Simulation summary

r2SCAN+rVV10 run on Ba3Sc2Bi4 (space group #12) finished: root mean square displacement (RMSD) of Bi along the crystallographic a axis at 298 K = 0.119 Å, √⟨u_b²⟩ of Bi at 298 K = 0.116 Å, Bi c-axis RMS displacement at 298 K = 0.123 Å
r2SCAN with HSE06 band edges run on bismuth oxysulfide (space group #58), O vacancy defect (remark: further charges may be stable) finished: (+2/0) transition level above the valence band = 1.45 eV, (+2/0) transition level below the conduction band = 0.13 eV